We ran rev-vdW-DF2 on boron phosphide (BP) in P-6m2 and found that its unit-cell volume is 64.28 Å³ and its number of formula units Z is 2.

When Sn<sub>5</sub>Si<sub>3</sub> in P-43m is calculated with PET-OMat-S (machine-learned potential), the unit-cell volume is 240.4 Å³ and the number of formula units Z is 1.

When Lu<sub>4</sub>PdPt<sub>3</sub>Si<sub>4</sub> in C2 is calculated with DFT (PBEsol) (remark: doubtful: it relaxed to a cell whose proportions differ from the given one's by over 8%), the unit-cell volume is 452.9 Å³, the number of formula units Z is 2 and the volume per atom is 18.87 Å³.

We ran DFT (PBEsol) on cadmium sulfide (CdS) in Cmc2<sub>1</sub> and found that its unit-cell volume (Z = 4) is 198.6 Å³.

We ran DFT (PBEsol) on CZTSe (Cu<sub>2</sub>ZnSnSe<sub>4</sub>) in I-42m and found that its unit-cell volume (Z = 2) is 363.6 Å³.

We ran r2SCAN meta-GGA on HfTaNb in P3m1 and found that its unit-cell volume (Z = 1) is 57.90 Å³.

We ran DFT-LDA on vacancy-ordered double perovskite Cs2SnCl6 in Fm-3m and found that its unit-cell volume is 1007 Å³ and its number of atoms in the cell is 36.

We ran PET-OMAD-S (machine-learned potential) on PtCu2Al4 in Cmmm and found that its unit-cell volume is 203.1 Å³ and its number of atoms in the cell is 14.

We ran r2SCAN meta-GGA on Ag2HgSiSe4 in P1 and found that its unit-cell volume (Z = 1) is 203.5 Å³.

When Ag5AlF8 in C2/m is calculated with DFT (PBEsol), the unit-cell volume (28 atoms) is 410.3 Å³.

When NaGd<sub>2</sub>RuO<sub>6</sub> in P2<sub>1</sub>/c is calculated with r2SCAN meta-GGA, the unit-cell volume (Z = 2) is 247.6 Å³ and the volume per atom is 12.38 Å³.

When RbK3Na2Sb2 in P3m1 is calculated with MACE-MPA-0 (machine-learned potential), the unit-cell volume is 315.0 Å³ and the number of formula units Z is 1.

We ran PET-OMat-S (machine-learned potential) on Nb<sub>2</sub>CoInS<sub>2</sub> in Pm and found that its unit-cell volume is 100.3 Å³ and its number of formula units Z is 1.

When Li2CaGeO4 in I-42m is calculated with r2SCAN meta-GGA, the unit-cell volume is 173.0 Å³ and the number of formula units Z is 2.

When LaGdFeGe2 in C2/m is calculated with DFT (PBE), the unit-cell volume is 444.6 Å³ and the number of atoms in the cell is 20.

We ran r2SCAN+rVV10 on NiThI in C2/m and found that its unit-cell volume (12 atoms) is 342.7 Å³.

We ran r2SCAN+D4 on ZnWO<sub>2</sub>Cl<sub>4</sub> in I-4m2 and found that its unit-cell volume is 353.6 Å³, its number of formula units Z is 2 and its volume per atom is 22.10 Å³.

We ran HSE06 hybrid DFT on Cu₂ScAlS₂Se₂ in C2 and found that its unit-cell volume (16 atoms) is 343.8 Å³ and its volume per atom is 21.48 Å³.

We ran SevenNet-0 (machine-learned potential) on TiNi2Al in Fm-3m and found that its unit-cell volume (16 atoms) is 204.3 Å³.

We ran r2SCAN+rVV10 on BaIn<sub>2</sub>O<sub>4</sub> in P2<sub>1</sub>/c and found that its unit-cell volume is 819.3 Å³, its number of formula units Z is 8 and its volume per atom is 14.63 Å³.

We ran CHGNet 0.3.0+D3(BJ) (machine-learned potential) on Cs<sub>2</sub>InSbBr<sub>6</sub> in Fm-3m and found that its unit-cell volume (Z = 4) is 1565 Å³ and its volume per atom is 39.13 Å³.

When MgP<sub>6</sub>N<sub>12</sub>H<sub>4</sub> in Cmce is calculated with r2SCAN meta-GGA, the unit-cell volume (Z = 4) is 877.7 Å³.

When Co3AgAl4 in P4/mmm is calculated with AM05, the unit-cell volume (8 atoms) is 99.20 Å³.

We ran r2SCAN meta-GGA on MgNb<sub>2</sub>N<sub>4</sub> in P4<sub>1</sub>2<sub>1</sub>2 and found that its unit-cell volume (Z = 4) is 345.8 Å³.